orthorhombic OsAs2Se (space group #58)
functional: r2SCAN
unit cell volume (Z = 4): 298.1 Å³

rhombohedral PdNi (space group #166)
functional: PBE
unit cell volume (hexagonal axes, 6 atoms): 80.11 Å³

rhombohedral TaTi7C4 (space group #160)
functional: optB88-vdW
unit cell volume (hexagonal axes): 482.3 Å³
number of atoms in the cell: 36

orthorhombic Ba3P3O10Cl (space group #29)
functional: optB88-vdW
unit cell volume (68 atoms): 1133 Å³

SnF4 (space group I4/mmm)
functional: rev-vdW-DF2
unit cell volume: 133.6 Å³
number of atoms in the cell: 10

MgCo2In (space group Fm-3m)
functional: HSE06
unit cell volume: 221.2 Å³
number of atoms in the cell: 16

Pb2GaNbO6 (space group P4/mmm)
functional: PBE
unit cell volume (Z = 1): 130.0 Å³

tetragonal BaTe3 (space group #113)
functional: PET-MAD-S 1.6 (machine-learned potential)
unit cell volume (Z = 2): 284.8 Å³

monoclinic Ho21Cs6Te34Cl (space group #12)
functional: r²SCAN+rVV10
unit cell volume (Z = 2): 4485 Å³

tetragonal Fe4SrLiP4 (space group #123)
functional: r2SCAN
unit cell volume: 150.0 Å³
number of atoms in the cell: 10

rhombohedral FePbC2O6 (space group #166)
functional: PBEsol
unit cell volume (hexagonal axes, Z = 3): 349.1 Å³
volume per atom: 11.64 Å³

jadeite (NaAlSi2O6) (space group C2/c)
functional: PBE
unit cell volume: 417.4 Å³
number of formula units Z: 4

trigonal Al3RhIrMo3 (space group #156)
functional: r²SCAN+rVV10
unit cell volume (8 atoms): 124.3 Å³
volume per atom: 15.54 Å³

monoclinic AgAuBr5 (space group #12)
functional: r2SCAN
remark: doubtful: the cells may differ in a second way, such as a distortion that only some of them made, so their differences needn't come from the stated change
unit cell volume (Z = 2): 467.0 Å³
volume per atom: 33.36 Å³

tetragonal Mn2MgN2 (space group #137)
functional: r2SCAN
unit cell volume: 121.8 Å³
number of formula units Z: 2

monoclinic Ga3AlO6 (space group #6)
functional: PBEsol
unit cell volume: 100.4 Å³
number of formula units Z: 1

rhombohedral InPb6Te8 (space group #148)
functional: r²SCAN+rVV10
unit cell volume (hexagonal axes): 1610 Å³
number of formula units Z: 3

tetragonal Cd4PbSe5 (space group #82)
functional: HSE06
unit cell volume: 619.3 Å³
number of formula units Z: 2

tetragonal Cd2SbBr (space group #122)
functional: r²SCAN+rVV10
unit cell volume: 546.7 Å³
number of atoms in the cell: 16

tetragonal Al2Rh (space group #123)
functional: PBEsol
unit cell volume: 50.04 Å³
number of atoms in the cell: 3

Pt2AuAg8 (space group C2/m)
functional: EAM (force field)
unit cell volume: 358.2 Å³
number of formula units Z: 2
volume per atom: 16.28 Å³

Mg6Sc6ZrTi2 (space group Fmmm)
functional: r2SCAN
unit cell volume: 1351 Å³
number of atoms in the cell: 60

PdPtGe4 (space group Pnc2)
functional: r2SCAN
unit cell volume (12 atoms): 216.1 Å³

ZrRu2Ge (space group Fm-3m)
functional: LDA
unit cell volume (16 atoms): 236.4 Å³